DFT results

Q: What does PBEsol with the coupling to phonons give for Rh5La7 (C2/m)?
A: The γ is 26.18 mJ/(mol K²).

Q: What does PBEsol with the coupling to phonons give for AlPdPr (P-62m)?
A: The γ is 6.92 mJ/(mol K²).